Simulation summary

GGA-PBEsol run on Al3Ga4InLa2 (#115), substitutional gold impurity at the gallium site (site 1 of 3), substituted fraction x = 1/12 (remark: doubtful: it relaxed to a cell whose proportions differ from the given one's by over 8%) finished: electronic DOS in a window of about ±0.4 eV centered on the Fermi energy = 0.432 states/eV per atom
optPBE-vdW run on LaCu2Ga3 (P6/mmm), neutral Cu interstitial, 36-atom cell finished: electronic DOS in a window of about ±0.4 eV centered on the Fermi energy = 0.341 states/eV per atom
HSE run on In3PtMg12 (#123), neutral platinum self-interstitial, 32-site supercell finished: electronic DOS in a window of about ±0.4 eV centered on the Fermi energy = 0.346 states/eV per atom
GGA-PBEsol run on Al3Au4 (#139), neutral carbon in an interstitial position, 35-site supercell finished: electronic DOS in a window of about ±0.4 eV centered on the Fermi energy = 0.232 states/eV per atom
GGA-PBEsol run on Pt3SiGe (#63) finished: electronic DOS in a window of about ±0.4 eV centered on the Fermi energy = 0.371 states/eV per atom, VRH shear modulus G = 58.04 GPa, VRH-averaged elastic modulus E = 159.2 GPa, frequency of the highest optical mode at Γ in the computed cell = 366.5 cm^-1, E_mix (ref. Pt3Ge2 and Pt3Si2, both Cmcm) = -12.63 meV/atom, Hill-averaged Poisson ratio = 0.371
LAK run on CoHf4P (#124), -0.75% uniaxial strain parallel to [001] finished: electronic DOS in a window of about ±0.4 eV centered on the Fermi energy = 0.823 states/eV per atom
GGA-PBEsol run on LaScPd2 (P4/mmm), neutral Pd-on-Sc antisite, 32-atom cell finished: electronic DOS in a window of about ±0.4 eV centered on the Fermi energy = 0.797 states/eV per atom
r²SCAN run on Pd3Ta (#11) finished: electronic DOS in a window of about ±0.4 eV centered on the Fermi energy = 0.410 states/eV per atom
r²SCAN run on CuY4O7 (#12) finished: electronic DOS in a window of about ±0.4 eV centered on the Fermi energy = 0.063 states/eV per atom
r2SCAN+rVV10 run on Ag7In (Fm-3m), Al substituting for In, 1 in 4 finished: electronic DOS in a window of about ±0.4 eV centered on the Fermi energy = 0.231 states/eV per atom
HSE run on TiAl3-type InPd3, substitutional gold impurity at the palladium site (site 1 of 2), substituted fraction x = 1/24 finished: electronic DOS in a window of about ±0.4 eV centered on the Fermi energy = 0.268 states/eV per atom
HISS run on Ni12AlP3 (P4/mmm), +1.6% biaxial strain in the (100) plane finished: electronic DOS in a window of about ±0.4 eV centered on the Fermi energy = 0.366 states/eV per atom, strain energy per atom = 4.946 meV/atom, average in-plane stress (tensile positive) = 4.521 GPa